compound; space group; case; functional; result
BaCa2MgSi2O8; P-3; temperature: 600 K; r²SCAN; "κL,a 1.8 W/(m K); κL,b 1.8 W/(m K); lattice thermal conductivity along the c axis 2.3 W/(m K)"
Rb2FeTe2; Ibam; -; r2SCAN+rVV10; calculated VBM–CBM gap 1.10 eV